Calculated properties

* cobalt(II) orthovanadate in Cmc2_1, no. 36: r2SCAN+U mean linear thermal expansion (1000 K) 9.5 ppm/K, mean linear thermal expansion (1300 K) 9.6 ppm/K
* GaAlN2 in Pmc21: DFT (r2SCAN) mean linear thermal expansion (1000 K) 5.8 ppm/K, mean linear thermal expansion (1300 K) 5.9 ppm/K
* Ca5Ga3 in I4/mcm, no. 140: DFT (r2SCAN) mean linear thermal expansion (100 K) 14.2 ppm/K, mean linear thermal expansion (200 K) 17.4 ppm/K, mean linear thermal expansion (300 K) 18.1 ppm/K, mean linear thermal expansion (400 K) 18.4 ppm/K, mean linear thermal expansion (500 K) 18.5 ppm/K, mean linear thermal expansion (700 K) 18.6 ppm/K
* MgZn3O4 in Cm, no. 8: DFT (r2SCAN) mean linear thermal expansion (200 K) 2.5 ppm/K, mean linear thermal expansion (300 K) 4.3 ppm/K, mean linear thermal expansion (400 K) 5.3 ppm/K, mean linear thermal expansion (500 K) 5.8 ppm/K, mean linear thermal expansion (700 K) 6.3 ppm/K, mean linear thermal expansion (1000 K) 6.6 ppm/K
* Cu2HgSnTe4 in I-42m, no. 121: r2SCAN+rVV10 mean linear thermal expansion (1000 K) 10.0 ppm/K, mean linear thermal expansion (1300 K) 10.1 ppm/K
* 3R-LaCuO2: DFT (r2SCAN) mean linear thermal expansion (200 K) 2.5 ppm/K, mean linear thermal expansion (300 K) 3.6 ppm/K, mean linear thermal expansion (400 K) 4.1 ppm/K, mean linear thermal expansion (500 K) 4.4 ppm/K, mean linear thermal expansion (700 K) 4.7 ppm/K, mean linear thermal expansion (1000 K) 4.9 ppm/K
* Ga4BiAs3 in P-43m, no. 215: r2SCAN+rVV10 mean linear thermal expansion (100 K) 3.4 ppm/K, mean linear thermal expansion (200 K) 6.1 ppm/K, mean linear thermal expansion (300 K) 6.9 ppm/K, mean linear thermal expansion (400 K) 7.2 ppm/K, mean linear thermal expansion (500 K) 7.3 ppm/K, mean linear thermal expansion (700 K) 7.4 ppm/K
* orthorhombic lanthanum lutetium oxide: DFT (r2SCAN) mean linear thermal expansion (100 K) 3.9 ppm/K, mean linear thermal expansion (200 K) 6.3 ppm/K, mean linear thermal expansion (300 K) 7.4 ppm/K, mean linear thermal expansion (400 K) 8.0 ppm/K, mean linear thermal expansion (500 K) 8.3 ppm/K, mean linear thermal expansion (700 K) 8.6 ppm/K; vs experimental value: linear thermal expansion coefficient = 4.1 10⁻⁶/K (perovskite, 298 to 1273 K)
* Cd4TeSe3 in P-43m, no. 215: r2SCAN+rVV10 mean linear thermal expansion (100 K) 0.9 ppm/K, mean linear thermal expansion (200 K) 3.1 ppm/K, mean linear thermal expansion (300 K) 3.7 ppm/K, mean linear thermal expansion (400 K) 3.9 ppm/K, mean linear thermal expansion (500 K) 4.0 ppm/K, mean linear thermal expansion (700 K) 4.0 ppm/K
* Sc5Ge3 in P6_3/mcm, no. 193: DFT (r2SCAN) mean linear thermal expansion (1000 K) 11.8 ppm/K
* α-Si3N4 in P31c: DFT (r2SCAN) mean linear thermal expansion (1000 K) 3.4 ppm/K, mean linear thermal expansion (1300 K) 3.6 ppm/K
* C12A7 electride (C12A7:e-): DFT (r2SCAN) mean linear thermal expansion (100 K) 1.6 ppm/K, mean linear thermal expansion (200 K) 4.0 ppm/K, mean linear thermal expansion (300 K) 5.4 ppm/K, mean linear thermal expansion (400 K) 6.2 ppm/K, mean linear thermal expansion (500 K) 6.7 ppm/K, mean linear thermal expansion (700 K) 7.2 ppm/K
* In3AlP4 in P-43m, no. 215: DFT (r2SCAN) mean linear thermal expansion (100 K) 1.0 ppm/K, mean linear thermal expansion (200 K) 3.5 ppm/K, mean linear thermal expansion (300 K) 4.6 ppm/K, mean linear thermal expansion (400 K) 5.0 ppm/K, mean linear thermal expansion (500 K) 5.3 ppm/K, mean linear thermal expansion (700 K) 5.5 ppm/K